Computed values

Cs₂Si₂Se₅ (space group C2/c, #15) by r2SCAN+rVV10 → net magnetic moment 0.00 μB/formula unit
Hf₈C₄N₃ (space group C2/m, #12) by r2SCAN meta-GGA → total magnetic moment 0.00 μB per formula unit
CsAu(BrO₃)₄ (space group C2, #5) by r2SCAN meta-GGA → magnetic moment 0.00 μB per formula unit
TmCd₃ (space group Pm3̄m, #221) by DFT (PBEsol) (remark: another spin order may be lower) → net moment 1.22 μB/formula unit
BaPbF₆ (space group P1, #1) by r2SCAN+rVV10 → net moment 0.00 μB/formula unit
MgCr₄S₈ (space group R3m, #160) by DFT (PBE) → total magnetic moment 10.00 μB per formula unit
Ba₃Os₂O₉ (space group R3m, #160) by DFT (PBE) → net magnetic moment 0.00 μB/formula unit
Ba₂NiF₆ (space group I4/mmm, #139) by r2SCAN+U → total magnetic moment 0.00 μB per formula unit
GdPdZn2Al (space group Imm2) by HSEsol (remark: another spin order may be lower) → total spin moment 7.39 μB/formula unit
LiW₂O₆ (space group Immm, #71) by r2SCAN meta-GGA → net magnetic moment 0.00 μB per formula unit
Cs₂Ag₂HfS₄ (space group C222, #21) by r2SCAN+rVV10 → magnetic moment 0.00 μB/formula unit
Li2PtBi (space group F-43m) by r2SCAN meta-GGA → total magnetic moment 0.00 μB per formula unit
Li₂Fe₃Al₃Zr₂Ti₂O₁₈ (space group P321, #150) by r2SCAN meta-GGA → total magnetic moment per formula unit 0.00 μB
Hf₆InN (space group R3̄, #148) by r2SCAN meta-GGA → magnetic moment 0.00 μB/formula unit
Hf2HgN (space group Cmcm) by DFT-LDA → magnetic moment per formula unit 0.00 μB
NbFe₆Ga₆ (space group P6/mmm, #191) by r2SCAN meta-GGA → total spin moment 0.00 μB/formula unit
NaTa₃O₈ (space group Ibam, #72) by r2SCAN meta-GGA → magnetic moment 0.00 μB/formula unit
KTaN₂ (space group R3̄m, #166) by r2SCAN+rVV10 → magnetic moment 0.00 μB/formula unit
YZnSi (space group P6̄m2, #187) by r2SCAN meta-GGA → total magnetic moment 0.00 μB per formula unit
Hf₂Ta₄W₆Si (space group R3̄m, #166) by r2SCAN meta-GGA → total magnetic moment 0.00 μB per formula unit
YTaOs2 (space group Fm-3m) by DFT (PBE) → magnetic moment per formula unit 0.00 μB
PaVO₅ (space group C2/c, #15) by r2SCAN+rVV10 → total spin moment 0.00 μB per formula unit
Mg3IrFeO6 (space group R-3c) by r2SCAN meta-GGA (remark: another spin order may be lower) → net moment 5.00 μB/formula unit
Mn2Co3Ga (space group Cmmm) by DFT (PBEsol) (remark: other calculations of this phase find no net moment) → net moment per formula unit 8.08 μB